First-principles data

## Zr$_2$IrPt (No. 26)
DFT-r2SCAN results
average interband dielectric loss factor ε″ over the 800–2500 nm band: 33

## Li$_3$Ni$_2$Fe$_3$O$_8$ (No. 212)
r2SCAN+U results
bulk elastic modulus: 155 GPa

## Ta$_2$VS$_6$ (No. 8)
r2SCAN+rVV10 results
atomic volume: 19 Å3/atom

## CaSnTeO$_6$ (No. 149), 300 K
DFT-r2SCAN results
median v$_g$ of heat-carrying phonons along the direction of lowest κ: 1.6 km s⁻¹
median heat-carrier lifetime in the least thermally conductive direction: 16 ps

## CaLaGe (No. 189)
DFT-r2SCAN results
magnetic moment per atom: 0.3 μB/atom

## half-Heusler MgPtSb
HISS results
theoretical VBM–CBM gap: 0.0 eV

## Ba$_2$TeO$_5$ (No. 15), free holes
r2SCAN+SOC results
remark: The holes are so heavy that they may hop rather than move in bands, which the calculation assumes
maximum PF/τ at 300 K: 13 ×10¹⁰ W/(m K² s)
maximum PF/τ at 600 K: 18 ×10¹⁰ W/(m K² s)
maximum PF/τ at 900 K: 18 ×10¹⁰ W/(m K² s)

## MgCd3Te4 (P-43m)
r2SCAN+rVV10 results
E(VB) − E(VB−1): 0.00 eV

## alpha-Bi2O2(SeO3) (Aem2), Mg on Bi's site, site 4c at 0.38 0.25 0.47
r2SCAN+rVV10 with HSE06 band edges results
remark: further charges may be stable
number of unpaired spins in charge state 0: 1
number of unpaired spins in charge state -1: 0.00

## Sc$_5$Ge$_2$Te$_2$ (No. 64)
DFT-r2SCAN results
DOS at E$_F$ with SOC: 0.67 per eV per atom

## SrZn2O3 (Immm)
r2SCAN+U, scaled to measurement results
Mn²⁺ emission energy (r2SCAN+U): 1.68 eV

## amorphous P9Se51Te40
r2SCAN+rVV10 results
remark: a learned potential made the glass; this method failed its lab check; its conductivities tend to be low
diffuson thermal conductivity (Allen-Feldman) at 300 K: 0.138 W m-1 K-1
thermal diffusivity coefficient at 300 K: 0.113 mm²/s

## Ba(BF$_4$)(PF$_6$) (No. 189)
DFT-r2SCAN results
⟨V$_{Bader}$⟩(Ba): 24.1 Å^3
⟨V$_{Bader}$⟩(B): 1.0 Å^3
⟨V$_{Bader}$⟩(P): 2.1 Å^3
⟨V$_{Bader}$⟩(F): 15.6 Å^3

## Co$_2$PdAl$_3$ (No. 164)
DFT (LDA) results
theoretical VBM–CBM gap: 0.0 eV

## Ti$_2$TaN$_3$ (No. 71)
DFT-PBEsol results
lowest Γ-point phonon frequency excluding acoustic modes (imaginary reported as negative): 110.1 1/cm
λ$_{ep}$: 1.181
electron MFP at 300 K: 2.519 nm

## Y$_3$Au$_2$Al (No. 123)
DFT-r2SCAN results
shear modulus: 35.5 GPa
elastic modulus: 93.2 GPa
transverse contraction ratio: 0.31
density: 8.19 g/cm³
bulk modulus B: 82.9 GPa
universal elastic anisotropy index: 0.30

## K3Al2As3 (P21/m), Pr on K's site, site 2e at 0.03 0.25 0.15, in the growth that favours it most
r2SCAN+rVV10 with HSE06 band edges results
remark: further charges may be stable
formation energy for E$_F$ in the middle of the band gap: 2.04 eV

## MnCr$_2$S$_4$ (No. 12), 600 K
DFT-r2SCAN results
median v$_g$ (heat carriers, highest-κ direction): 2.2 km s⁻¹
median τ of heat-carrying phonons along the κ$_{max}$ direction: 2.3 ps

## Co$_3$Ni (No. 139), -1% uniaxial deformation along [110]
PBEsol+DMFT results
maximum long-time d-shell magnetic moment in the paramagnetic phase: 0.943 μ_B
largest instantaneous d-shell moment m$_{inst}$: 1.656 μ_B
effective mass enhancement: 2.506

## Y$_4$AsPSe$_2$ (No. 10)
DFT-r2SCAN results
bulk elastic modulus: 83 GPa

## cubic Laves phase HfCo$_2$
DFT-r2SCAN results
phonon contribution to the Helmholtz free energy (T = 50 K): 33 meV per atom
phonon contribution to the Helmholtz free energy (T = 100 K): 30 meV per atom
phonon contribution to the Helmholtz free energy (T = 200 K): 12 meV per atom
phonon contribution to the Helmholtz free energy (T = 298 K): -16 meV per atom
phonon contribution to the Helmholtz free energy (T = 600 K): -145 meV per atom
phonon contribution to the Helmholtz free energy (T = 1000 K): -375 meV per atom

## LiBNH$_5$ (No. 61)
r2SCAN+rVV10 results
electron band mass: 0.60 mₑ

## Ta (Im-3m), Re migration by the vacancy mechanism, bcc, on Ta's site, paired with a vacancy of Ta
DFT-r2SCAN results
migration barrier for 3D diffusion: 2.14 eV
max. E$_{TS}$ over solute jumps: 2.14 eV
diffusion activation energy Q: 4.98 eV
monovacancy formation energy: 3.05 eV
solute–vacancy binding energy E$_b$ (E$_b$ > 0 for attraction): 0.21 eV

## LiGdPt$_4$ (No. 216)
DFT-r2SCAN results
m(Gd): 7.07 μ_B

## perovskite SrHfS$_3$, Hf vacancy (VHf), at the chemical potential limit most favorable to the defect
r2SCAN with HSE06 band edges results
formation energy for E$_F$ in the middle of the band gap: 2.15 eV

## VTaCS$_2$ (No. 156)
rVV10 results
lowest Γ-point phonon frequency excluding acoustic modes (imaginary reported as negative): 138.0 1/cm

## YZnAl (No. 194), (10$\bar{1}$4) facet
DFT-r2SCAN results
WF: 3.8 eV

## tetragonal Ba₂ErCu₃O₆ (P4/mmm)
DFT-r2SCAN results
Néel temperature excluding 4f moments: 221 K
magnetic ordering temperature in the mean-field approximation with 4f moments omitted: 379 K
Weiss temperature neglecting the 4f magnetic moments: -331 K
bandwidth of spin-wave excitations: 455 meV
maximum spin wave speed c$_{max}$: 140 km s⁻¹
magnon velocity (minimum): 7.2 km s⁻¹

## Sc$_2$ZnAl$_5$ (No. 55)
DFT-r2SCAN results
ω$_p$: 4.97 eV
root-mean-square Fermi velocity: 7.15 ×10⁵ m/s
resistivity–mean free path product (ρλ): 15.3 ×10⁻¹⁶ Ω m²
ω$_p$,min: 4.88 eV
largest intraband plasma frequency: 5.12 eV
ρ$_{0λ}$ along the best axis: 13.9 ×10⁻¹⁶ Ω m²

## SrZn2Al2 (P4/mmm)
DFT-HSE06 results
remark: without LO-TO splitting
highest optical phonon frequency at Γ: 273 1/cm

## β-ZnC$_2$O$_4$, N atom occupying an O lattice site (NO), 4e position (0.2, 0.2, 0.82), grown under conditions most conducive to this defect
r2SCAN with HSE06 band edges results
remark: further charges may be stable
defect formation energy at the valence band maximum (q = 0): 3.21 eV
defect formation energy at the valence band maximum (q = -1): 5.05 eV

## BaAgAsS$_4$ (No. 82)
r2SCAN+rVV10 results
remark: has imaginary modes
largest imaginary phonon frequency: -54 1/cm
highest phonon frequency ω$_{max}$: 422 1/cm
maximum ω$_{LO}$(Γ): 420 1/cm